DFT results

ZrHfGe2 (Amm2); DFT-r2SCAN; unit cell volume 147.4 Å³; number of formula units Z 2; volume per atom 18.42 Å³
HfTi3Si2Ge2 (Pm); PET-MAD-S 1.6 (machine-learned potential); cell volume V 127.7 Å³; number of formula units Z 1; volume per atom 15.96 Å³
Ni4Pt2Co2Si3Ge (I4mm); DFT-PBEsol; unit cell volume 288.0 Å³; number of formula units Z 2
ZnSiAsP (I212121); DFT-r2SCAN; volume of the conventional unit cell (Z = 4) 321.9 Å³; volume per atom 20.12 Å³